Computed values

Within r²SCAN with independent particles and G0W0's gap, at long wavelengths, chalcopyrite lithium selenoindate (I4̄2d, #122) (gap: G0W0, wavelength: 589, thickness: 500) is found to have a static refractive index in the independent-particle approximation of 2.24 and a static birefringence Δn (IPA) of 0.005. Measurements on LiInSe2 (Pna21) find a refractive index of 2.2988 (single crystal, at 2000 nm, greatest principal value, as-grown crystal, n_Z).
MnCr₃O₈ (Cmc2₁, #36) was studied in r²SCAN+U, where its Mn magnetic moment equals 2.72 μB.
Within r²SCAN, FeAgZn2 (R-3m) is found to have a wavelength of the reflectance dip of 460 nm and a dip reflectivity R_dip of 51 %.
Within HSE06 with spin–orbit coupling, holes in the valence band of Na₂AuAs (Cmcm, #63) is found to have a thermoelectric power (TEP) at 600 K with doping of 1e+18 per cubic centimetre of 617 μV K⁻¹, a thermoelectric power (TEP) at 600 K with doping of 1e+19 per cubic centimetre of 435 μV K⁻¹, a thermoelectric power (TEP) at 600 K with doping of 1e+20 per cubic centimetre of 240 μV K⁻¹ and a thermoelectric power (TEP) at 600 K with doping of 1e+21 per cubic centimetre of 73 μV K⁻¹.
BaPtAgIn (R3m, #160) was studied in r²SCAN, where its absorptive part of the interband relative permittivity at 0.5 eV equals 64, its absorptive part of the interband relative permittivity at 0.75 eV equals 38, its absorptive part of the interband relative permittivity at 1 eV equals 20, its absorptive part of the interband relative permittivity at 1.25 eV equals 14, its absorptive part of the interband relative permittivity at 1.5 eV equals 10 and its absorptive part of the interband relative permittivity at 2 eV equals 6.6.
Cs2RbTlPd2S4 (Cm) was studied in TASK (remark: doubtful), where its electron band mass equals 1.45 mₑ.
a film of cubic KCl(100) on tetragonal AgAlSe₂(101) was studied in r²SCAN+rVV10 with HSE06 band edges, where its valence band lineup (film measured from the substrate) equals -2.13 eV and its conduction band lineup (film measured from the substrate) equals 2.15 eV.
Within r²SCAN+U+rVV10, Tl₂AgCuBr₅ (Cmc2₁, #36) is found to have an unsigned on-site spin magnetic moment (Cu, w/ SOC) of 0.17 μB and a total spin magnetization with SOC of 0.37 μB per formula unit.
Within r²SCAN+rVV10, Na2CeSnCl8 (P2/m) is found to have an average partial charge on sodium by Bader partitioning of 0.89 e, an average partial charge on cerium by Bader partitioning of 2.14 e, an average partial charge on tin by Bader partitioning of 1.62 e and an average partial charge on chlorine by Bader partitioning of -0.69 e.
HfFe₄Al₈ (I4/mmm, #139) was studied in r²SCAN, where its dω_max/dP equals 5.0 cm-1/GPa, its Grüneisen parameter γ_i of the highest-wavenumber mode equals 1.52, its minimum mode Grüneisen parameter for frequencies at or above 50 cm-1 equals 0.82 and its incompressibility equals 131 GPa.
MoRh₄Pt₃ (I4/mmm, #139) was studied in r²SCAN, where its real dielectric function ε_1(633 nm) equals -27 and its imaginary part of the dielectric function at 633 nm equals 38.
Within r²SCAN, LaCu₄Au (F4̄3m, #216) (remark: metallic, and in good metals electrons carry most of the heat) is found to have a Wiedemann–Franz electronic thermal conductivity at 300 K of 26 W/mK, a B/G of 3.75, a longitudinal speed of sound of 3.87 km/s, a shear sound velocity of 1.72 km/s, an average sound speed v_avg of 1.94 km/s, a Debye temperature T_D of 230 K and a minimal lattice thermal conductivity (k_min) of 0.65 W/mK.